Simulation summary

r²SCAN, quasi-harmonic to first order, at constant pressure, with the electrons' part, if any gives K4Au2O [I4/mmm] a heat capacity at constant pressure at 300 K by r2SCAN of 174.3 J/(mol K).

r²SCAN+rVV10, harmonic predicts that Na3AgBr4 [Pm-3m] (element: Ag) has a ratio of the lowest phonon gap's upper edge to its lower (1 if there is no gap) by r2SCAN of 1.13, a zero-point energy by r2SCAN of 20.4 meV per atom, a vibrational entropy at 298 K by r2SCAN of 352.8 J/(mol K), a mean frequency of Ag's vibrations by r2SCAN of 58 cm⁻¹, a mean force constant of Ag by r2SCAN of 24 N/m and a root-mean-square displacement of Ag along one axis at 0 K by r2SCAN of 0.0558 Å.

a learned potential, harmonic, on a structure that the potential relaxed and DFT didn't predicts that Rh3Te4 [C2/m] (element: Te) has a ratio of the lowest phonon gap's upper edge to its lower (1 if there is no gap) by a learned potential of 1, a zero-point energy by a learned potential of 25.5 meV per atom, a vibrational entropy at 298 K by a learned potential of 264.6 J/(mol K), a mean frequency of Te's vibrations by a learned potential of 131 cm⁻¹ and a root-mean-square displacement of Te along one axis at 298 K by a learned potential of 0.080 Å.

DFT (PBEsol) gives CoAl [R-3m] a mean linear thermal expansion coefficient at 300 K of 9.187 10⁻⁶/K, a mean Grüneisen parameter at 300 K of 1.676, a heat capacity at constant pressure at 300 K of 43.92 J/(mol K) and an entropy at 298.15 K of 42.66 J/(mol K). Experimentally, CoAl (cubic, Pm-3m) has a standard entropy of 54.4 J/(mol K) (298 K).

DFT (PBEsol) predicts that rock-salt LiCl has a mean linear thermal expansion coefficient at 300 K of 41.13 10⁻⁶/K, a mean Grüneisen parameter at 300 K of 1.863, a heat capacity at constant pressure at 300 K of 49.00 J/(mol K) and an entropy at 298.15 K of 57.28 J/(mol K). Measurements on LiCl (Fm-3m) find a linear thermal expansion coefficient of 44 10⁻⁶/K, a Grüneisen parameter of 1.54 (expansion), a heat capacity of 47.99 J/(mol K) (298 K) and a standard entropy of 59.33 J/(mol K) (298.15 K).

PET-OMAD-S (machine-learned potential) gives Al3BAs4 [P-43m] a mean linear thermal expansion coefficient at 300 K of 4.498 10⁻⁶/K, a mean Grüneisen parameter at 300 K of 0.603, a heat capacity at constant pressure at 300 K of 171.84 J/(mol K) and an entropy at 298.15 K of 205.76 J/(mol K).

PET-OMAD-S (machine-learned potential) predicts that chalcopyrite LiInTe2 [I-42d] has a mean linear thermal expansion coefficient at 300 K of 13.49 10⁻⁶/K, a mean Grüneisen parameter at 300 K of 0.890, a heat capacity at constant pressure at 300 K of 94.68 J/(mol K) and an entropy at 298.15 K of 163.00 J/(mol K).

DFT (PBEsol) gives Zn3HgTe4 [P-43m] a mean linear thermal expansion coefficient at 300 K of 7.543 10⁻⁶/K, a mean Grüneisen parameter at 300 K of 0.820, a heat capacity at constant pressure at 300 K of 194.32 J/(mol K) and an entropy at 298.15 K of 350.40 J/(mol K).

DFT (PBEsol) predicts that fluorite CdF2 [Fm-3m] has a lowest optical phonon at the zone centre (negative if imaginary) of 223.3 cm⁻¹, a mean linear thermal expansion coefficient at 300 K of 18.13 10⁻⁶/K, a mean Grüneisen parameter at 300 K of 2.104, a heat capacity at constant pressure at 300 K of 69.51 J/(mol K) and an entropy at 298.15 K of 83.37 J/(mol K). In the lab, it shows a linear thermal expansion coefficient of 19 10⁻⁶/K (fluorite), a Grüneisen parameter of 2.45, a heat capacity of 66 J/(mol K) (298 K) and a standard entropy of 77.4 J/(mol K) (single crystal, 298 K).

PBEsol, harmonic predicts that AlP2 [Pa-3] has a ratio of the lowest phonon gap's upper edge to its lower (1 if there is no gap) by PBEsol of 1.3, a zero-point energy by PBEsol of 47.1 meV per atom and a vibrational entropy at 298 K by PBEsol of 73.2 J/(mol K).

a learned potential, harmonic, on a structure that the potential relaxed and DFT didn't gives Pd2InAl [Fm-3m] a ratio of the lowest phonon gap's upper edge to its lower (1 if there is no gap) by a learned potential of 1.13, a zero-point energy by a learned potential of 26.0 meV per atom and a vibrational entropy at 298 K by a learned potential of 155.6 J/(mol K).

PBEsol+DMFT at 600 K gives VSBr [Pmmn] (double counting: following, kelvin: 600) a magnetic ions' share of the states at the poorer edge of the gap by DMFT, taken as 0 if there is no gap or a wide band sets it of 0.0 % and an electronic heat capacity coefficient by DMFT of 70.2 mJ/(mol K²).

PET-OMat, harmonic (on a structure that the potential relaxed and DFT didn't) gives Mg2MnWO6 [R3] a ratio of the lowest phonon gap's upper edge to its lower (1 if there is no gap) by a learned potential of 1.07, a zero-point energy by a learned potential of 66.4 meV per atom, a vibrational entropy at 298 K by a learned potential of 186 J/(mol K) and a harmonic heat capacity at 298 K by a learned potential of 192 J/(mol K).

PBEsol, quasi-harmonic to first order, at constant pressure, with the electrons' part, if any gives Mg2NCl [R-3m] a heat capacity at constant pressure at 300 K by PBEsol of 84.8 J/(mol K).

PBEsol, quasi-harmonic to first order, at constant pressure, with the electrons' part, if any gives SmCo2B2 [I4/mmm] a heat capacity at constant pressure at 300 K by PBEsol of 99.0 J/(mol K).

DFT (PBEsol) gives NbRu2Ti [Fm-3m] a lowest optical phonon at the zone centre (negative if imaginary) of 179.0 cm⁻¹, a mean linear thermal expansion coefficient at 300 K of 7.590 10⁻⁶/K, a mean Grüneisen parameter at 300 K of 2.075, a heat capacity at constant pressure at 300 K of 97.56 J/(mol K) and an entropy at 298.15 K of 129.12 J/(mol K).

a learned potential, quasi-harmonic to first order, at constant pressure, on a structure that the potential relaxed and DFT didn't gives LuCo6Ni6B6 [R-3m] a heat capacity at constant pressure at 300 K by a learned potential of 390 J/(mol K).

a learned potential, harmonic, at constant volume, on a structure that the potential relaxed and DFT didn't gives Ca8Si17O36F12 [P2] a harmonic heat capacity at 298 K by a learned potential of 1212 J/(mol K).

DFT (PBEsol) predicts that sulvanite Cu3NbS4 [P-43m] has a lowest optical phonon at the zone centre (negative if imaginary) of 91.71 cm⁻¹, a mean linear thermal expansion coefficient at 300 K of 11.60 10⁻⁶/K, a mean Grüneisen parameter at 300 K of 0.853, a heat capacity at constant pressure at 300 K of 180.72 J/(mol K) and an entropy at 298.15 K of 235.12 J/(mol K).

DFT (PBEsol) gives IrRh [P4/mmm] a mean linear thermal expansion coefficient at 300 K of 6.784 10⁻⁶/K, a mean Grüneisen parameter at 300 K of 2.392, a heat capacity at constant pressure at 300 K of 49.50 J/(mol K) and an entropy at 298.15 K of 65.62 J/(mol K).

DFT (PBEsol) predicts that tetragonal PdO [P42/mmc] (P = 15 GPa) has a lowest optical phonon at the zone centre (negative if imaginary) of 163.1 cm⁻¹, a mean Grüneisen parameter at 300 K of 0.812, a heat capacity at constant pressure at 300 K of 36.64 J/(mol K) and an entropy at 298.15 K of 37.92 J/(mol K). When PdO (P42/mmc) at ambient pressure is measured, the heat capacity is 31.41 J/(mol K) (298 K) and the standard entropy is 9.3 cal/(mol K) (298 K).

a learned potential, harmonic, on a structure that the potential relaxed and DFT didn't gives LaAl [Pm-3m] a ratio of the lowest phonon gap's upper edge to its lower (1 if there is no gap) by a learned potential of 1.47, a zero-point energy by a learned potential of 27.4 meV per atom and a vibrational entropy at 298 K by a learned potential of 76.0 J/(mol K).

PET-OMAD-S (machine-learned potential) gives hexagonal HfB2 a mean linear thermal expansion coefficient at 300 K of 4.865 10⁻⁶/K, a mean Grüneisen parameter at 300 K of 1.149, a heat capacity at constant pressure at 300 K of 50.58 J/(mol K) and an entropy at 298.15 K of 45.63 J/(mol K). In the lab, it shows a linear thermal expansion coefficient of 6.3 10⁻⁶/K (300 to 1300 K), a heat capacity of 11.89 cal/(mol K) (293 K) and a standard entropy of 10.2 cal/(mol K) (298 K).

DFT (PBEsol) gives AgInTe2 [I-42d] a mean linear thermal expansion coefficient at 300 K of 5.150 10⁻⁶/K, a mean Grüneisen parameter at 300 K of 0.563, a heat capacity at constant pressure at 300 K of 97.56 J/(mol K) and an entropy at 298.15 K of 189.44 J/(mol K). In experiments on AgInTe2 (I-42d), the linear thermal expansion coefficient is 5.5 10⁻⁶/K.